NiPdPt2S4 (space group Cmmm, No. 65) by r2SCAN+rVV10 -> mean atomic volume 17.7 Å^3/atom
Zn7Ga2H2Te9 (space group Amm2, No. 38) by DFT-r2SCAN -> mean atomic volume 27.8 Å^3/atom